Simulation summary

Task: estimate the r2SCAN+rVV10 result for C7H4O2ClF [#2].
Answer: volume of the unit cell 315.6 Å³ and number of formula units Z 2

Q: What does r²SCAN give for ordered In0.5GaAl1.5As2Bi [#8]?
A: The conventional cell volume (24 atoms) is 637.8 Å³.

Task: estimate the r²SCAN result for W5AlN6 [P3m1].
Answer: volume of the unit cell 137.9 Å³ and number of atoms in the cell 12

Q: What does GGA-PBEsol give for RhH2 [Fm-3m]?
A: The cell volume V (12 atoms) is 79.80 Å³ and the volume per atom is 6.650 Å³.

Q: What does r2SCAN+rVV10 give for PaCa2Rb3Se6 [#12]?
A: The unit cell volume (24 atoms) is 742.1 Å³ and the volume per atom is 30.92 Å³.

Q: What does r2SCAN+rVV10 give for orthorhombic I?
A: The cell volume V (8 atoms) is 328.2 Å³.

Q: What does PET-MAD-S 1.6 (machine-learned potential) give for AlZnBa2 [#160]?
A: The cell volume (hexagonal axes) is 506.2 Å³ and the number of formula units Z is 3.

Task: estimate the GGA-PBEsol result for ZrSrN2 [#166].
Answer: unit cell volume (hexagonal axes) 171.4 Å³ and number of atoms in the cell 12

Q: What does HSE give for ZnNi2Sc3 [#123]?
A: The unit-cell volume (Z = 1) is 100.3 Å³ and the volume per atom is 16.72 Å³.

Task: estimate the r²SCAN result for LiAlF6 [#225].
Answer: conventional cell volume (Z = 4) 408.1 Å³

Q: What does HISS give for AuNb [#123]?
A: The conventional cell volume (Z = 1) is 34.43 Å³.

Task: estimate the GGA-PBEsol result for HfZrS4 [#166].
Answer: unit cell volume (hexagonal axes) 329.0 Å³, number of formula units Z 3 and volume per atom 18.28 Å³

Q: What does r2SCAN+U+rVV10 give for C6H18Mn2O16 [#2]?
A: The unit cell volume is 362.5 Å³ and the number of atoms in the cell is 42.

Q: What does GGA-PBEsol give for Sc4Te2Se [R-3m]?
A: The unit cell volume (hexagonal axes, Z = 3) is 492.4 Å³.

Task: estimate the HSE06+D3 result for Rb2GeBr6 [#225].
Answer: volume of the conventional unit cell 1097 Å³, number of atoms in the cell 36 and volume per atom 30.46 Å³

Q: What does mBEEF give for Al2InBP4 [#160]?
A: The conventional cell volume (hexagonal axes) is 466.5 Å³ and the number of formula units Z is 3.

Task: estimate the rVV10 result for C12H14N4O6Hg [#2].
Answer: unit cell volume 360.5 Å³ and number of formula units Z 1

Task: estimate the GGA-PBEsol result for Ni13Ti3 [#123].
Answer: volume of the conventional unit cell (16 atoms) 176.6 Å³

Task: estimate the r²SCAN result for Mo3Ti2Nb [#38].
Answer: volume of the conventional unit cell 193.8 Å³ and number of atoms in the cell 12

Q: What does HSE give for AlCo2Fe2 [#166]?
A: The unit cell volume (hexagonal axes, 15 atoms) is 182.5 Å³.

Task: estimate the BLYP result for MgSr3O [#221].
Answer: unit cell volume (Z = 1) 153.6 Å³ and volume per atom 30.72 Å³

Q: What does r2SCAN+rVV10 give for TaHfPd2Se6 [#12]?
A: The volume of the conventional unit cell is 3725 Å³, the number of formula units Z is 16 and the volume per atom is 23.28 Å³.

Q: What does rev-vdW-DF2 give for B2 FeCo [Pm-3m]?
A: The unit-cell volume (2 atoms) is 22.38 Å³ and the volume per atom is 11.19 Å³.

Q: What does PET-OMat-S (machine-learned potential) give for wurtzite AlSb?
A: The volume of the conventional unit cell (Z = 2) is 120.9 Å³.

Task: estimate the optB88-vdW result for Ag2Ti [#129].
Answer: cell volume (6 atoms) 104.2 Å³

Q: What does r2SCAN+rVV10 give for Na2Sn(OH)6 [R-3]?
A: The unit-cell volume (hexagonal axes) is 416.2 Å³ and the number of atoms in the cell is 45.

Task: estimate the HSE result for AlBP2 [#156].
Answer: conventional cell volume 126.7 Å³ and number of atoms in the cell 8

Q: What does r²SCAN give for RhNi3Ge4 [#11]?
A: The unit cell volume is 220.6 Å³ and the number of formula units Z is 2.

Q: What does r²SCAN give for PtCa2 [#62]?
A: The cell volume V is 311.8 Å³ and the number of atoms in the cell is 12.

Task: estimate the PET-OMAD-S (machine-learned potential) result for PdTa [#129].
Answer: unit cell volume 64.51 Å³, number of atoms in the cell 4 and volume per atom 16.13 Å³

Q: What does r²SCAN give for Bi3Sn6Cu7 [#166]?
A: The unit cell volume (hexagonal axes) is 997.9 Å³ and the number of formula units Z is 3.

Task: estimate the GGA-PBEsol result for ThCePoO6 [#44].
Answer: cell volume V (18 atoms) 245.2 Å³